Computed values

WTiSi4 (P4/nmm) | HSE03 | cell volume V 164.1 Å³ | number of formula units Z 2
cubic Zn$_{24}$Sc$_{5}$ (I$\bar{4}$3m) | r2SCAN | cell volume V (Z = 2) 897.3 Å³